{"formula": "LaMg6Sn2", "sg": "P4/mmm", "xc": "DFT-r2SCAN", "mass density [g/cm^3]": 3.87, "formation energy ΔEcp relative to the most competing phases [meV per atom]": 48, "cohesion energy [eV per atom]": 2.59, "DOS at EF [per eV per atom]": 0.35}